First-principles data

r2SCAN run on Bi2RuAlO6 (space group Pmm2) (remark: another spin order may be lower) finished: net magnetic moment = 1.08 μB per formula unit